- Y2Ni2Sn (space group P2/m): PBEsol unit-cell volume (Z = 1) 98.02 Å³
- MgHfO<sub>3</sub> (space group C2/m): MACE-MPA-0 (machine-learned potential) unit-cell volume (Z = 4) 256.6 Å³
- Pd3CuH2 (space group P-4m2): r2SCAN unit-cell volume 63.54 Å³, number of atoms in the cell 6, volume per atom 10.59 Å³
- Na<sub>4</sub>AuCuP<sub>2</sub> (space group C2/m): PBE unit-cell volume (16 atoms) 333.5 Å³, volume per atom 20.85 Å³
- NiCo<sub>5</sub> (space group P2/m): PBEsol unit-cell volume (6 atoms) 62.41 Å³
- GaAs (space group P4<sub>2</sub>/mnm): r2SCAN unit-cell volume (Z = 4) 192.1 Å³, volume per atom 24.01 Å³
- Ga<sub>5</sub>AlSbAs<sub>5</sub> (space group P2): r2SCAN unit-cell volume (12 atoms) 284.8 Å³
- Li<sub>2</sub>FeP<sub>2</sub>S<sub>6</sub> (space group P312): MACE-MPA-0 (machine-learned potential) unit-cell volume (11 atoms) 210.4 Å³
- In2PAs (space group P3m1): MS2 unit-cell volume 107.4 Å³, number of atoms in the cell 4
- L12 Mn<sub>3</sub>Rh (space group Pm-3m): r2SCAN unit-cell volume 56.20 Å³, number of formula units Z 1
- Cu<sub>3</sub>NbSe<sub>4</sub> (space group I-42m): PBEsol unit-cell volume (Z = 2) 340.8 Å³, volume per atom 21.30 Å³
- LiAuF4 (space group I4/mcm): r2SCAN unit-cell volume (Z = 4) 294.2 Å³
- FeMoCo<sub>16</sub> (space group C2/m): PBEsol unit-cell volume 382.5 Å³, number of atoms in the cell 36
- rutile SnO<sub>2</sub> (space group P4<sub>2</sub>/mnm): PBEsol unit-cell volume (6 atoms) 72.69 Å³, volume per atom 12.12 Å³
- LaScNi2Ga2 (space group P-3m1): LDA unit-cell volume (6 atoms) 103.6 Å³
- IrRh2CoAl4 (space group R-3m): SevenNet-0 (machine-learned potential) unit-cell volume (hexagonal axes, Z = 3) 316.6 Å³
- cubic GeTe (space group Fm-3m): PBE unit-cell volume (8 atoms) 216.9 Å³
- MnAuF<sub>6</sub> (space group R-3): LDA unit-cell volume (hexagonal axes, Z = 3) 275.9 Å³, volume per atom 11.50 Å³
- NaCuO2 (space group Pnnm): r²SCAN+U unit-cell volume (8 atoms) 89.76 Å³
- C<sub>5</sub>H<sub>8</sub>Cl<sub>8</sub>V<sub>2</sub>O<sub>5</sub> (space group P2<sub>1</sub>/c): PET-OMat-S+D3(BJ) (machine-learned potential) unit-cell volume (112 atoms) 1733 Å³
- rocksalt CeN: r2SCAN unit-cell volume (8 atoms) 131.1 Å³
- LiAgGe (space group P6<sub>3</sub>/mmc): LDA unit-cell volume 96.00 Å³, number of formula units Z 2
- InB<sub>2</sub>N<sub>2</sub>Sb (space group P3m1): rev-vdW-DF2 unit-cell volume 86.40 Å³, number of atoms in the cell 6
- InAlP2 (space group P3m1): PBE unit-cell volume 94.17 Å³, number of atoms in the cell 4
- FeV<sub>2</sub>O<sub>4</sub> (space group Fd-3m): AM05 unit-cell volume (56 atoms) 570.6 Å³
- Pd<sub>6</sub>Te<sub>5</sub>S (space group R32): r2SCAN unit-cell volume (hexagonal axes, 36 atoms) 751.7 Å³
- HfTiNi<sub>2</sub>Si<sub>2</sub> (space group Cm): SevenNet-l3i5 (machine-learned potential) unit-cell volume 181.9 Å³, number of atoms in the cell 12
- SiGe3O8 (space group C2): r2SCAN unit-cell volume 348.6 Å³, number of atoms in the cell 24
- HfZrC (space group Imma): r2SCAN unit-cell volume 406.6 Å³, number of atoms in the cell 24, volume per atom 16.94 Å³
- KTl<sub>2</sub>TiCl<sub>6</sub> (space group P-1): r²SCAN+U+rVV10 unit-cell volume (Z = 1) 284.9 Å³
- AgAsSe3 (space group P21): r²SCAN+rVV10 unit-cell volume (Z = 2) 247.2 Å³
- BaCu<sub>2</sub>Al<sub>3</sub> (space group P6/mmm): r2SCAN unit-cell volume 115.0 Å³, number of atoms in the cell 6